DFT results

Task: estimate the a learned potential, harmonic, on a structure that the potential relaxed and DFT didn't result for SrPt2As2 (space group P4/nmm) (element: Sr).
Answer: frequency of the softest zone-centre optic mode with a machine-learning interatomic potential (negative when imaginary) -50 cm^-1, ω<sub>max</sub>(Γ) (MLIP, no LO-TO splitting) 226 cm^-1, lowest cell-doubling zone-boundary phonon frequency (MLIP, imaginary modes shown as negative) -50 cm^-1, most negative phonon frequency (MLIP, 0 if no imaginary modes) -52 cm^-1 and upper limit of the phonon spectrum predicted by an ML potential 248 cm^-1

Q: What does r²SCAN give for B-site P (site 2 of 3) in Al<sub>3</sub>Mg<sub>2</sub>B<sub>10</sub> (space group P6/mmm) (doped with 10% phosphorus)?
A: The electronic DOS in a window of about ±0.4 eV centered on the Fermi energy is 0.113 states/eV per atom.

Task: estimate the r2SCAN+rVV10 result for amorphous Si<sub>79</sub>C<sub>10</sub>N<sub>11</sub> (at.%, 2.364 g/cc) (remark: a learned potential made the glass; this method failed its lab check; its conductivities tend to be low).
Answer: κ<sub>AF</sub>(600 K) 0.802 W/(m K)

Task: estimate the r²SCAN result for La5Fe3Al2 (space group I213).
Answer: number of 5d electrons per lanthanum atom in filled states 2.4, occupied La 5d band center relative to the Fermi level -1.61 eV, number of 4f electrons per lanthanum atom in filled states 0.2, occupied La 4f band center relative to the Fermi level -1.09 eV, number of 3d electrons per iron atom in filled states 6.8 and occupied Fe 3d band center relative to the Fermi level -2.06 eV

Task: estimate the BEEF-vdW result for Bi<sub>2</sub>Ga<sub>2</sub>Fr<sub>2</sub>O (space group C2/m).
Answer: formation enthalpy -0.64 eV/atom

Q: What does r²SCAN give for Ga<sub>2</sub>IrLa<sub>8</sub> (space group C2/m)?
A: The density of states at the Fermi energy is 0.83 per eV per atom.

Q: What does r²SCAN give for Pt<sub>2</sub>HfMg (space group P4/mmm)?
A: The N_5d(E<sub>F</sub>) of Hf in states/(eV·Hf atom) is 0.62 and the N_5d(E<sub>F</sub>) of Pt in states/(eV·Pt atom) is 0.26.

Task: estimate the r²SCAN result for ScLa<sub>3</sub>S<sub>6</sub> (space group Pnnm).
Answer: modulus of rigidity (G) 37.8 GPa, E-modulus 97.1 GPa, Poisson's ratio 0.29, mass density 4.58 g/cc, K 75.3 GPa and universal elastic anisotropy index 0.15

Q: What does GLLB-SC give for PbS<sub>2</sub> (space group Pnnm)?
A: The calculated bandgap is 1.44 eV.

Q: What does r2SCAN+rVV10 give for IrPdSe<sub>4</sub> (space group P2/m)?
A: The total DOS at the Fermi energy calculated with SOC is 0.29 per eV per atom.

Task: estimate the r²SCAN result for HgNa<sub>2</sub>SiSSe<sub>3</sub> (space group Cm).
Answer: atomic volume 25.1 Å³ per atom

Task: estimate the r²SCAN result for a MoNb(001) slab (space group Cmmm).
Answer: surface energy 2.76 J m⁻²

Q: What does EV93 give for SnGe<sub>2</sub>Br<sub>6</sub> (space group C2/m)?
A: The electron effective mass is 0.47 m0.

Q: What does DD-PBE0 give for C14H12Cl6Si2 (space group P-1) (at 0.5 GPa)?
A: The calculated min. direct gap is 6.682 eV.

Q: What does HSE give for Sn vacancy in Ba3Sn2O7 (space group I4/mmm) (remark: further charges may be stable)?
A: The transition level (+4/+2) above E<sub>v</sub> is 0.56 eV, the transition level (+4/+2) below E<sub>c</sub> is 2.98 eV, the transition level (+2/0) above E<sub>v</sub> is 1.06 eV, the transition level (+2/0) below E<sub>c</sub> is 2.48 eV, the acceptor level (0/-1) above E<sub>v</sub> is 1.45 eV and the acceptor level (0/-1) below E<sub>c</sub> is 2.09 eV.

Q: What does r²SCAN give for Be<sub>2</sub>SiON<sub>2</sub> (space group Pmc2<sub>1</sub>)?
A: The mass density is 3.17 g/cc, the energy above the lowest-energy combination of other phases is 27 meV/atom and the crystal binding energy relative to isolated atoms is 6.01 eV/atom.